First-principles data

Task: estimate the DFT (r2SCAN) result for Mg₂Ir₆B in Fm3̄m.
Answer: volume per atom 13.9 Å^3/atom

Q: What does r2SCAN+U, with HSE06's ε∞ give for dimanganese silicate in Pnma?
A: The static k value is 9.6.
As measured, it has a static permittivity of 8.5 (ceramic, microwave frequency, sintered in N2).

Task: estimate the r2SCAN+rVV10 result for ordered AuIn₀.₅Ga₀.₅Se₂ in I4̄.
Answer: electric field gradient (EFG) Vzz at indium nuclei -1.76 ×10²¹ V/m², In-site field-gradient asymmetry parameter 0.00, magnitude of the In quadrupole coupling constant 32.8 MHz, highest In NQR frequency 5.46 MHz, electric field gradient (EFG) Vzz at gallium nuclei -0.10 ×10²¹ V/m² and Ga-site field-gradient asymmetry parameter 0.00

Task: estimate the DFT (r2SCAN) result for BiRh₃O₆ in Cmmm (T = 600 K) (remark: metallic, and in good metals electrons carry most of the heat; the lattice part leaves out scattering by electrons, so may be too high).
Answer: lattice thermal conductivity 8.7 W/m·K, lattice contribution to thermal conductivity in the isotopically pure limit 8.7 W/m·K, lattice contribution to the thermal conductivity with 100 nm grains 5.2 W/m·K, thermal diffusivity α (lattice only) 2.7 mm²/s, volumetric specific heat at constant volume 3.25 MJ/(m³ K) and heat-capacity-weighted relative anharmonic linewidth (% of phonon frequency) 2.5